alpha-AgSbS2 in C2/c by r²SCAN → C44 10.6 GPa, C55 11.6 GPa, C66 16.4 GPa, C15 -7.0 GPa, C25 -1.6 GPa, C35 -5.4 GPa
Cu6FeGeS8 in F-43m by r²SCAN → Cu 3d PDOS at EF (states/eV/Cu atom) 0.53, Fe 3d PDOS at EF (states/eV/Fe atom) 0.25, Ge 4s PDOS at EF (states/eV/Ge atom) 0.005, Ge 4p PDOS at EF (states/eV/Ge atom) 0.023, S 3p PDOS at EF (states/eV/S atom) 0.49
Nb2Ni3Ru3 in Pmmm by r²SCAN → λ_dip (reflectance) 410 nm, reflectance at the dip 61 %
Na2InAsIBr5 in P1 by PBEsol → formation enthalpy -1.0 eV per atom
Pm-3m Ba3SnO(111)/R-3m PtCoO2(0001) by r2SCAN+rVV10 → W_sep 4.11 J/m2, minimum interfacial distance 2.24 Å, ΔΦ (film relative to the substrate) -5.33 eV
P-4m2 InGaSb2(001) [zincblende (100)]/P4mm PbTiO3(100) interface by r2SCAN+rVV10 with HSE06 band edges → VBO (film relative to the substrate) 2.68 eV, CBO (film relative to the substrate) -0.07 eV
spinel CdCr2O4, at 300 kelvin by r2SCAN+U → phonon frequency at which cumulative κ_lat reaches 50% of the total 77 1/cm, phonon frequency at which cumulative κ_lat reaches 90% of the total 275 1/cm
NiS6F2 in C2/m by r2SCAN+rVV10 → C44 7.5 GPa, C55 30.1 GPa, C66 13.9 GPa, C15 34.0 GPa, C25 -1.1 GPa, C35 14.3 GPa
Ir2Pt2Cu3 in C2/m by PET-OMat-S (machine-learned potential) → formation enthalpy 0.0 eV per atom
CaYCuSi3 in Fmmm by r²SCAN → EFG tensor eigenvalue Vzz for Ca 0.29 ×10²¹ V/m², calcium electric field gradient (EFG) asymmetry parameter 0.96, Ca NQCC (absolute value) 0.289 MHz, frequency of the uppermost Ca NQR line 0.056 MHz, EFG tensor eigenvalue Vzz for Y -1.13 ×10²¹ V/m², yttrium electric field gradient (EFG) asymmetry parameter 0.21
CuPdSe in C2/m by r²SCAN → reflectance at a wavelength of 450 nm 44 %, reflectance at a wavelength of 550 nm 42 %, reflectance at a wavelength of 633 nm 43 %, reflectance at a wavelength of 650 nm 43 %
ZnMn4S2Te3 in R3m by PBEsol → cell volume per atom 25 Å^3/atom
AuCrF7 in P-1 by r2SCAN+U+rVV10 → cell volume per atom 13 Å^3/atom
h-BN, boron–nitrogen divacancy (V_B–V_N) by r²SCAN (remark: the host may rearrange around v_B–v_N(-2); v_B can rearrange into a lower defect) → binding energy Eb (energy cost of separating the pair) for V_B′′ + V_N^{×} -> (V_B-V_N)′′ 5.38 eV
TaVGe in P-62m by MACE-MPA-0 (machine-learned potential) → polycrystalline shear modulus in the Voigt-Reuss-Hill approximation 92.99 GPa, VRH-averaged elastic modulus E 240.7 GPa, relative energy vs. the P4/nmm polymorph -13.13 meV per atom, ν_VRH 0.294, vL (polycrystal) 5.356 km s⁻¹, transverse elastic wave velocity in the polycrystal 2.892 km s⁻¹
BaCF in C2/m by r²SCAN → C44 6.5 GPa, C55 24.0 GPa, C66 21.5 GPa, C15 -7.7 GPa, C25 -1.8 GPa, C35 -8.2 GPa
KPaOS2 in P4/mmm by HSE06 → calculated smallest valence-to-conduction band separation at the same k-point 2.45 eV, calculated SOC-corrected band gap 2.20 eV, calculated minimum direct band gap with spin-orbit coupling 2.20 eV
CuAgCdSnS4 in I-4 by r²SCAN → directionally averaged hole effective mass (harmonic mean) 0.239 m_0
Zr3BeSi3 in Cmcm by r²SCAN → G-modulus 103 GPa, Young modulus 251 GPa
CaFeSn(PO4)3 in R3c by r2SCAN+U → cell volume per atom 13 Å^3/atom
Mo8Ru in I4/mmm, neutral antisite Ru on the Mo sublattice (Ru_Mo) (next to 8 Mo), 27 atoms/cell by LDA → electronic density of states near the Fermi level (within about 0.4 eV) 0.951 states/eV per atom
amorphous iron-niobium-silver-silicon-boron (75.8 at.% Fe, 2 at.% Nb, 0.2 at.% Ag, 13 at.% Si and 9 at.% B) by r²SCAN (remark: a learned potential made the glass; this method failed its lab check) → phononic thermal conductivity kph at 300 K 0.87 W/mK
LiAgO2 in Pmna by PBEsol → formation enthalpy -0.8 eV per atom
Rb2LiPbBr5 in Cmc2_1 by r2SCAN+rVV10 → energy above the hull (EAH) 8 meV per atom, E_coh per atom 3.16 eV per atom, ρ_calc 4.36 g/cm^3, formation energy with SOC -1.598 eV per atom